{"formula": "Sc4PdCu2Ga", "sg": "#166", "xc": "r2SCAN", "distance to the convex hull [meV atom⁻¹]": 1, "cohesion energy [eV atom⁻¹]": 4.40, "N(EF) [per eV per atom]": 0.71, "bare linear specific-heat coefficient γb [mJ/(mol K²)]": 13.36, "calculated density [g/cc]": 5.68}
{"formula": "MgIrO4", "sg": "#14", "xc": "r2SCAN", "distance to the convex hull [meV atom⁻¹]": 53, "cohesion energy [eV atom⁻¹]": 4.82, "N(EF) [per eV per atom]": 0.10, "bare linear specific-heat coefficient γb [mJ/(mol K²)]": 1.44, "calculated density [g/cc]": 7.18, "formation energy with SOC [eV atom⁻¹]": -1.472}